Calculated properties

| formula | space group | method | remark | result |
|---|---|---|---|---|
| hexagonal SrAg3Ga2 intermetallic | P6/mmm | MACE-MPA-0 (machine-learned potential) | - | unit cell volume (Z = 1) 130.2 Å³ |
| cubic Ca2ScBiO6 (calcium scandium bismuth oxide) | Fm-3m | TM | - | cell volume V 550.7 Å³; number of atoms in the cell 40 |
| Sc4GeS3 | Pnnm | r2SCAN meta-GGA | - | cell volume V (16 atoms) 300.3 Å³; volume per atom 18.77 Å³ |
| monoclinic Al5In2N4As3 | Cm | MACE-MPA-0 (machine-learned potential) | doubtful: it relaxed to a cell whose proportions differ from the given one's by over 8% | conventional cell volume (Z = 2) 455.3 Å³ |
| Zn7Se6Te | R3m | r2SCAN meta-GGA | - | volume of the conventional unit cell (hexagonal axes, Z = 3) 988.6 Å³ |
| rhombohedral Zn4BeS4Te | R3m | r²SCAN+D4 | - | volume of the unit cell (hexagonal axes) 599.9 Å³; number of formula units Z 3 |
| NiCu2 | Cmcm | EAM (force field) | - | unit cell volume 140.6 Å³; number of formula units Z 4 |
| cubic CuZn7 intermetallic | Fm-3m | r2SCAN meta-GGA | - | conventional cell volume (32 atoms) 436.8 Å³ |